DFT results

Crystal	Theory	Remark	Result	experiment
GaAs₁₋ₓSbₓ (x = 0.5)/indium phosphide on InP(110)	HSE06 + SOC	-	conduction-band offset (InP minus GaAs₀.₅Sb₀.₅) -0.172 eV; valence-band offset (GaAs₀.₅Sb₀.₅ minus InP) 0.830 eV; calculated energy gap of GaAs₀.₅Sb₀.₅ 0.726 eV; calculated energy gap of InP 1.384 eV	the interface of GaAs0.5Sb0.5 with InP: valence band offset = 0.62 eV (GaAs0.5Sb0.5's edge is the higher, approximate, type-II alignment)
AlₓGa₁₋ₓN (x = 0.1875)/AlₓGa₁₋ₓN (x = 0.5625) on GaN(0001)	HSE06 + SOC	-	conduction-band offset (Al₀.₅₆₂₅Ga₀.₄₃₇₅N minus Al₀.₁₈₇₅Ga₀.₈₁₂₅N) 0.448 eV; calculated energy gap of Al₀.₁₈₇₅Ga₀.₈₁₂₅N 3.572 eV; calculated energy gap of Al₀.₅₆₂₅Ga₀.₄₃₇₅N 4.217 eV	-
indium arsenide/In₀.₂₅Al₀.₁₈₇₅Ga₀.₅₆₂₅As on In₀.₆₂₅Al₀.₃₇₅As(001)	HSE06 + SOC	-	conduction-band offset (In₀.₂₅Al₀.₁₈₇₅Ga₀.₅₆₂₅As minus InAs) 0.414 eV; valence-band offset (InAs minus In₀.₂₅Al₀.₁₈₇₅Ga₀.₅₆₂₅As) 0.0829 eV; calculated energy gap of InAs 0.319 eV; calculated energy gap of In₀.₂₅Al₀.₁₈₇₅Ga₀.₅₆₂₅As 0.816 eV	-
germanium/Si₁₋ₓGeₓ (x = 0.40625) on Si(110)	HSE06 + SOC	-	conduction-band offset (Si₀.₅₉₃₇₅Ge₀.₄₀₆₂₅ minus Ge) -0.0481 eV; valence-band offset (Ge minus Si₀.₅₉₃₇₅Ge₀.₄₀₆₂₅) 0.648 eV; calculated energy gap of Ge 0.173 eV; calculated energy gap of Si₀.₅₉₃₇₅Ge₀.₄₀₆₂₅ 0.772 eV	-
Si₁₋ₓGeₓ (x = 0.75)/germanium on Si₀.₂₅Ge₀.₇₅(001)	HSE06 + SOC	-	conduction-band offset (Ge minus Si₀.₂₅Ge₀.₇₅) 0.034 eV; valence-band offset (Si₀.₂₅Ge₀.₇₅ minus Ge) -0.254 eV; calculated energy gap of Si₀.₂₅Ge₀.₇₅ 0.925 eV; calculated energy gap of Ge 0.704 eV	-
gallium antimonide/In₀.₇₅Al₀.₂₅As₀.₇₅Sb₀.₂₅ on GaSb(001)	HSE06 + SOC	-	conduction-band offset (In₀.₇₅Al₀.₂₅As₀.₇₅Sb₀.₂₅ minus GaSb) -0.525 eV; valence-band offset (GaSb minus In₀.₇₅Al₀.₂₅As₀.₇₅Sb₀.₂₅) 0.467 eV; calculated energy gap of GaSb 0.589 eV; calculated energy gap of In₀.₇₅Al₀.₂₅As₀.₇₅Sb₀.₂₅ 0.531 eV	-
AlAs₁₋ₓPₓ (x = 0.125)/gallium arsenide on GaAs(001)	HSE06 + SOC	-	conduction-band offset (GaAs minus AlAs₀.₈₇₅P₀.₁₂₅) -0.031 eV; valence-band offset (AlAs₀.₈₇₅P₀.₁₂₅ minus GaAs) -0.639 eV; calculated energy gap of AlAs₀.₈₇₅P₀.₁₂₅ 1.974 eV; calculated energy gap of GaAs 1.304 eV	-
aluminum antimonide/AlₓGa₁₋ₓSb (x = 0.5) on GaSb(001)	HSE06 + SOC	-	conduction-band offset (Al₀.₅Ga₀.₅Sb minus AlSb) -0.043 eV; valence-band offset (AlSb minus Al₀.₅Ga₀.₅Sb) -0.229 eV; calculated energy gap of AlSb 1.456 eV; calculated energy gap of Al₀.₅Ga₀.₅Sb 1.184 eV	-
GaAs₁₋ₓPₓ (x = 0.4375)/In₀.₅₆₂₅Al₀.₄₃₇₅As₀.₀₆₂₅P₀.₉₃₇₅ on AlAs(001)	HSE06 + SOC	-	conduction-band offset (In₀.₅₆₂₅Al₀.₄₃₇₅As₀.₀₆₂₅P₀.₉₃₇₅ minus GaAs₀.₅₆₂₅P₀.₄₃₇₅) 0.011 eV; valence-band offset (GaAs₀.₅₆₂₅P₀.₄₃₇₅ minus In₀.₅₆₂₅Al₀.₄₃₇₅As₀.₀₆₂₅P₀.₉₃₇₅) 0.537 eV; calculated energy gap of GaAs₀.₅₆₂₅P₀.₄₃₇₅ 1.633 eV; calculated energy gap of In₀.₅₆₂₅Al₀.₄₃₇₅As₀.₀₆₂₅P₀.₉₃₇₅ 2.181 eV	-
Zn0.25Cd0.75S0.8125Se0.1875/In0.9375Al0.0625P on InP(110)	HSE06 + SOC	this method failed a lab check: barrier for electrons	conduction-band offset (In₀.₉₃₇₅Al₀.₀₆₂₅P minus Zn₀.₂₅Cd₀.₇₅S₀.₈₁₂₅Se₀.₁₈₇₅) 0.260 eV	-
Hg0.25Mg0.75Te/Cd0.125Mg0.875Te on Hg0.25Mg0.75Te(110)	HSE06 + SOC	-	conduction-band offset (Cd₀.₁₂₅Mg₀.₈₇₅Te minus Hg₀.₂₅Mg₀.₇₅Te) 0.597 eV; valence-band offset (Hg₀.₂₅Mg₀.₇₅Te minus Cd₀.₁₂₅Mg₀.₈₇₅Te) 0.243 eV; calculated energy gap of Hg₀.₂₅Mg₀.₇₅Te 1.85 eV; calculated energy gap of Cd₀.₁₂₅Mg₀.₈₇₅Te 2.69 eV	-
AlAs₁₋ₓPₓ (x = 0.125)/AlₓGa₁₋ₓAs (x = 0.0625) on GaAs(001)	HSE06 + SOC	-	conduction-band offset (Al₀.₀₆₂₅Ga₀.₉₃₇₅As minus AlAs₀.₈₇₅P₀.₁₂₅) 0.000 eV; valence-band offset (AlAs₀.₈₇₅P₀.₁₂₅ minus Al₀.₀₆₂₅Ga₀.₉₃₇₅As) -0.600 eV; calculated energy gap of AlAs₀.₈₇₅P₀.₁₂₅ 1.974 eV; calculated energy gap of Al₀.₀₆₂₅Ga₀.₉₃₇₅As 1.373 eV	-
InₓAl₁₋ₓAs (x = 0.375)/In₀.₀₆₂₅Ga₀.₉₃₇₅As₀.₃₇₅Sb₀.₆₂₅ on InP(001)	HSE06 + SOC	-	conduction-band offset (In₀.₀₆₂₅Ga₀.₉₃₇₅As₀.₃₇₅Sb₀.₆₂₅ minus In₀.₃₇₅Al₀.₆₂₅As) -0.147 eV; valence-band offset (In₀.₃₇₅Al₀.₆₂₅As minus In₀.₀₆₂₅Ga₀.₉₃₇₅As₀.₃₇₅Sb₀.₆₂₅) -0.855 eV; calculated energy gap of In₀.₃₇₅Al₀.₆₂₅As 1.611 eV; calculated energy gap of In₀.₀₆₂₅Ga₀.₉₃₇₅As₀.₃₇₅Sb₀.₆₂₅ 0.609 eV	-
GaP₁₋ₓSbₓ (x = 0.0625)/aluminum phosphide on AlP(001)	HSE06 + SOC	-	conduction-band offset (AlP minus GaP₀.₉₃₇₅Sb₀.₀₆₂₅) -0.559 eV; valence-band offset (GaP₀.₉₃₇₅Sb₀.₀₆₂₅ minus AlP) 0.856 eV; calculated energy gap of GaP₀.₉₃₇₅Sb₀.₀₆₂₅ 1.953 eV; calculated energy gap of AlP 2.250 eV	-
PbHfₓGe₁₋ₓO₃ (x = 0.75)/barium titanate on KTa₀.₇₅Nb₀.₂₅O₃(001)	a dielectric-dependent hybrid + SOC	this method failed a lab check: barrier for electrons	conduction-band offset (BaTiO₃ minus PbHf₀.₇₅Ge₀.₂₅O₃) -0.439 eV	-
Si₁₋ₓGeₓ (x = 0.1875)/Si₁₋ₓGeₓ (x = 0.3125) on Si(001)	HSE06 + SOC	-	conduction-band offset (Si₀.₆₈₇₅Ge₀.₃₁₂₅ minus Si₀.₈₁₂₅Ge₀.₁₈₇₅) 0.045 eV; valence-band offset (Si₀.₈₁₂₅Ge₀.₁₈₇₅ minus Si₀.₆₈₇₅Ge₀.₃₁₂₅) -0.130 eV; calculated energy gap of Si₀.₈₁₂₅Ge₀.₁₈₇₅ 0.980 eV; calculated energy gap of Si₀.₆₈₇₅Ge₀.₃₁₂₅ 0.896 eV	-